Computed values

* NaHgNpCl6 (P312): r²SCAN+rVV10 m_e* 1.20 m0
* SnGe7Te8 (R3m), (11-20) surface, ending in Ge4Te4 over SnGe3Te4, from the bulk band edges: HSE06 surface electron affinity (EA) 4.01 eV